Simulation summary

At the r2SCAN+rVV10 level, Pr$_{2}$O$_{2}$Te (103) (I4/mmm) on a BaTiO$_{3}$ (210) (P4mm) substrate shows an ideal work of separation of 1.74 J/m^2, a minimum atom–atom distance between film and substrate of 1.95 Å and an interfacial dipole energy of 0.134 eV.
At the r2SCAN with HSE06 band edges level, the O vacancy in Mg$_{3}$ZnO$_{4}$ [P$\bar{4}$3m] (in the growth limit that most favours this defect) (remark: further charges may be stable) shows a defect formation energy at the valence band maximum (q = +2) of -2.22 eV, a defect formation energy at the valence band maximum (q = +1) of -0.16 eV and a defect formation energy at the valence band maximum (q = 0) of 2.55 eV.
At the DFT-LDA level, Sc$_{4}$As$_{2}$PSe [P2/m] shows a density of states within about 0.4 eV of the Fermi energy of 0.294 states/eV per atom.
At the r²SCAN level, Ga$_{7}$AlSb$_{8}$ [F$\bar{4}$3m] shows an average total dielectric constant (electronic + ionic) of 15.5, a mean polar optical phonon energy of 30 meV and an average phonon energy of 19 meV.
At the r2SCAN with HSE06 band edges level, Ni on the Ti site in Ca$_{3}$Ti$_{2}$O$_{7}$ [Cmc2$_{1}$] shows a photoluminescence linewidth at 300 K for recombination of a conduction-band electron with the defect in charge state 0 of 0.69 eV.
At the r2SCAN+D3(BJ) level, Sn$_{2}$PSe$_{2}$ [R$\bar{3}$m] (-1.6% [11$\bar{2}$0] uniaxial strain) shows a mean transverse normal strain of 0.448 %.
At the r²SCAN level, Cu$_{3}$NbO$_{4}$ [I$\bar{4}$2m] (remark: has imaginary modes; without LO-TO splitting) shows a highest optical phonon frequency at Γ of 698 cm^-1.
At the r2SCAN+rVV10 and r2SCAN level, AgBiSnS4 [Imma] shows a band center of the strongest IR absorption of 195 cm^-1, a highest infrared intensity among the vibrational modes of 806 km/mol, a total IR intensity of 3242 km/mol and a highest infrared-active longitudinal optical mode frequency of 317 cm^-1.
At the r²SCAN level, Rb5IrO6 [C2/m] shows a distance between the nearest iridium and oxygen atoms of 1.92 Å and a distance between the nearest rubidium and oxygen atoms of 2.71 Å.
At the r2SCAN+rVV10 level, RbTlSnBr$_{4}$ [I4mm] shows an E$_{form}$ of -1.14 eV/atom.
According to r2SCAN with spin–orbit coupling, hole transport in magnesium silicon phosphide [Pna2$_{1}$] has an absolute Seebeck coefficient S(T = 300 K) at doping level N = 1e+18 cm⁻³ of 462 uV/K, an absolute Seebeck coefficient S(T = 300 K) at doping level N = 1e+19 cm⁻³ of 269 uV/K, an absolute Seebeck coefficient S(T = 300 K) at doping level N = 1e+20 cm⁻³ of 111 uV/K and an absolute Seebeck coefficient S(T = 300 K) at doping level N = 1e+21 cm⁻³ of 79 uV/K.
According to r2SCAN+rVV10, Na$_{3}$GdCl$_{6}$ [R3] has a site-resolved magnetic moment (Gd) of 6.95 μB.